Simulation summary

At the PBEsol level, Al4CuNiIr2 [Amm2] shows a unit cell volume (Z = 2) of 206.6 Å³.